Simulation summary

[r2SCAN meta-GGA] Mg14VZn in P-6m2: volume scaling exponent of the magnetic moment = 0.26, B = 43.6 GPa